First-principles data

Calculations on ScTi₂Ir₃ (P4/mmm, #123) with r2SCAN meta-GGA yield a resistivity–mean free path product along the worst axis of 17.2 ×10⁻¹⁶ Ω m².